DFT results

* MnPd2 in P4/mmm: DFT (r2SCAN) volume of the conventional unit cell 88.50 Å³, number of atoms in the cell 6
* Al2TeS5 in P-1: r2SCAN+rVV10 volume of the conventional unit cell 1525 Å³, number of atoms in the cell 64, volume per atom 23.83 Å³
* NiCuSn4 in P4/mmm: DFT-PBEsol volume of the conventional unit cell (Z = 1) 124.4 Å³
* Ru2GaAl in Fm-3m: DFT (r2SCAN) volume of the conventional unit cell 214.1 Å³, number of formula units Z 4
* Nb2Co2GaSb in I-42d: vdW-DF2 volume of the conventional unit cell 428.5 Å³, number of atoms in the cell 24
* Co3Ta2Si4 in P-3m1: DFT-PBEsol volume of the conventional unit cell (9 atoms) 126.3 Å³
* Ba4MgAl in P4/mmm: SCAN+rVV10 volume of the conventional unit cell 278.2 Å³, number of atoms in the cell 6
* SrNiF4 in Cmcm: DFT (r2SCAN) volume of the conventional unit cell 325.4 Å³, number of formula units Z 4
* Li5CdO3 in P2_1/m: hybrid DFT (HSE06) volume of the conventional unit cell (36 atoms) 348.5 Å³
* Au2SnInSb in P3m1: PET-OMat-S (machine-learned potential) volume of the conventional unit cell 126.1 Å³, number of atoms in the cell 5
* Zr4Ti4CuAg3 in I4mm: r2SCAN+SOC volume of the conventional unit cell 448.5 Å³, number of formula units Z 2
* TiAuAl in P-6m2: GAM volume of the conventional unit cell (Z = 1) 50.21 Å³
* Mo4Se5Te3 in P3m1: PBE+D3(BJ) volume of the conventional unit cell 254.1 Å³, number of atoms in the cell 12
* alpha-Sn: DFT-PBE volume of the conventional unit cell 294.4 Å³, number of atoms in the cell 8, volume per atom 36.80 Å³
* ZrSnS4 in Imm2: rev-vdW-DF2 volume of the conventional unit cell (12 atoms) 281.3 Å³
* SrCaNCl in R3m: PET-MAD-S 1.6+D3(BJ) (machine-learned potential) volume of the conventional unit cell (hexagonal axes) 248.1 Å³, number of formula units Z 3